Simulation summary

## ordered Ge0.625Si0.375 (space group P3m1)
PET-OMAD-S (machine-learned potential) results
unit cell volume (8 atoms): 172.7 Å³
volume per atom: 21.59 Å³

## CsRbTlBi (space group Imm2)
PET-OMat-S (machine-learned potential) results
unit cell volume: 377.8 Å³
number of formula units Z: 2

## SiC2N4 (space group Pn-3m)
WC results
unit cell volume (14 atoms): 297.9 Å³

## hexagonal LiO
r²SCAN results
unit cell volume: 63.29 Å³
number of atoms in the cell: 8

## CrMoPt6 (space group P-6m2)
HSE06 results
remark: doubtful
unit cell volume (Z = 1): 120.1 Å³
volume per atom: 15.01 Å³

## Zn4ZrP2As2 (space group P4/mmm)
SevenNet-l3i5 (machine-learned potential) results
volume of the unit cell (9 atoms): 181.0 Å³

## Y2Ag (space group I4/mcm)
vdW-DF3-opt1 results
volume of the conventional unit cell: 317.2 Å³
number of formula units Z: 4

## RaCo2P2 (space group I4/mmm)
r²SCAN results
unit cell volume: 186.3 Å³
number of atoms in the cell: 10

## BaS2 (space group C2/c)
r2SCAN+D4 results
unit cell volume (Z = 4): 352.9 Å³

## tetragonal BiOI (space group P4/nmm)
r2SCAN+rVV10 results
unit cell volume (6 atoms): 147.1 Å³

## HfScCu (space group P4/nmm)
PBEsol results
volume of the conventional unit cell: 111.4 Å³
number of atoms in the cell: 6

## Y5AlSi6O21 (space group P1)
PBE0 results
unit cell volume: 400.9 Å³
number of atoms in the cell: 33

## Cd3BiPAs2 (space group P-6m2)
r²SCAN results
unit cell volume (7 atoms): 213.0 Å³

## Ba6PdTi2O11 (space group Immm)
r2SCAN+rVV10 results
cell volume V: 630.4 Å³
number of formula units Z: 2

## SnBrF (space group P4/nmm)
HSE06+D3 results
conventional cell volume (Z = 2): 125.0 Å³

## YZrSb (space group P4/nmm)
r2SCAN+rVV10 results
conventional cell volume (Z = 2): 151.6 Å³